First-principles data

r2SCAN predicts that EuRu2P2 (space group I4/mmm) has a band center ε_3p − EF of occupied P states of -4.83 eV.
r2SCAN + SOC gives conduction electrons in HgAl2Te4 (space group I-4) a S (300 K, doping 1e+18 cm⁻³) of -410 uV/K, a S (300 K, doping 1e+19 cm⁻³) of -230 uV/K, a S (300 K, doping 1e+20 cm⁻³) of -91 uV/K and a S (300 K, doping 1e+21 cm⁻³) of -24 uV/K.
HSE06 + SOC gives p-type carriers in CaPtTeO6 (space group P312) (remark: The holes are so heavy that they may hop rather than move in bands, which the calculation assumes) a S (300 K, doping 1e+18 cm⁻³) of 780 uV/K, a S (300 K, doping 1e+19 cm⁻³) of 581 uV/K, a S (300 K, doping 1e+20 cm⁻³) of 384 uV/K and a S (300 K, doping 1e+21 cm⁻³) of 192 uV/K.
r2SCAN predicts that a (101)-oriented Ag2PdF6 surface (space group P42/mnm) (AgF termination above F) has a calculated electronic band gap of the surface of 1.01 eV.
HSE06 predicts that C9H10CeNO12 (space group P-1) has a calculated VBM–CBM gap of 2.5 eV.
r2SCAN+rVV10 predicts that the 119Sn Mössbauer spectrum of RbTlSnS3 (space group Cmcm) has a chemical isomer shift of tin relative to SnO2 or CaSnO3 of 1.36 mm/s, a Sn quadrupole splitting of 1.30 mm/s, a principal EFG component Vzz at the Sn site of -14.7 ×10²¹ V/m² and a quadrupole asymmetry parameter for tin of 0.66.
HSE06 gives aluminum on the titanium site in Ruddlesden-Popper Sr2TiO4 (remark: further charges may be stable) a trap level Et − Ev (0/+) of 0.24 eV, a donor ionization energy (0/+) of 3.28 eV, an acceptor ionization energy (−/0) of 0.57 eV and a trap depth Ec − Et (−/0) of 2.95 eV.
r2SCAN+rVV10 gives Er2ZnS4 (space group Fd-3m) (remark: 4f moments left out) a magnetization M of 0.0 μB/atom.
r2SCAN with HSE06 band edges predicts that a lanthanum-site vacancy in SrLaGaO4 (space group I4mm) (in the growth environment that most promotes this defect) has a charge-state +3 formation energy (EF at the VB maximum) of 3.98 eV, a charge-state +2 formation energy (EF at the VB maximum) of 4.31 eV, a charge-state +1 formation energy (EF at the VB maximum) of 3.95 eV, a charge-state 0 formation energy (EF at the VB maximum) of 4.82 eV, a charge-state -2 formation energy (EF at the VB maximum) of 7.08 eV and a charge-state -3 formation energy (EF at the VB maximum) of 8.71 eV.
r2SCAN+rVV10 gives amorphous Al0.8B0.2O1.5 (remark: a learned potential made the glass) a harmonic lattice specific heat CV at 500 K of 1.05 J/(g K) and a harmonic lattice specific heat CV at 600 K of 1.11 J/(g K).
r2SCAN+rVV10 gives Ho6MnTe2 (space group P-62m) a ρλ product along the least favorable axis of 65.1 ×10⁻¹⁶ Ω m² and a transport spin polarisation of -22 %.
r2SCAN+rVV10 gives Rb2PbSnCl6 (space group P21/c) an electron DOS effective mass of 0.62 m_0, a NC (300 K) of 1.2e+19 cm^-3, an energy separation between the two lowest conduction bands of 0.12 eV, a hole effective mass of 0.33 m_0, a density-of-states mass md* for holes of 0.32 m_0 and a Nv at 300 K of 4.5e+18 cm^-3.
r2SCAN gives YAgSb2 (space group P4/nmm) a Drude plasma frequency of 4.6 eV, an rms Fermi velocity of 0.81 ×10⁶ m/s, a logarithmic average phonon frequency ω_log of 12 meV, a ħω̄_2 of 14 meV, a λ⟨(ħω)²⟩ of 65 meV² and a phonon energy ħω where cumulative λ(ω) reaches λ/2 of 14 meV.
PBEsol gives YCoFeSiGe (space group Pmn21) (2/2 superlattice) a near-Fermi-level density of states (DOS, window half-width ≈ 0.4 eV) of 0.664 states/eV per atom.
r2SCAN+rVV10 predicts that K2BeSe2 (space group Ibam) has an electron DOS effective mass of 0.29 m_0, a NC (300 K) of 3.8e+18 cm^-3, an energy separation between the two lowest conduction bands of 0.85 eV, a hole effective mass of 1.9 m_0, a density-of-states mass md* for holes of 2.7 m_0 and a Nv at 300 K of 1.1e+20 cm^-3.
r2SCAN with HSE06 band edges predicts that molybdenum on the yttrium site in Y3Al5O12 garnet has an acceptor ionization energy (−/0) of 5.44 eV and a trap depth Ec − Et (−/0) of 0.82 eV.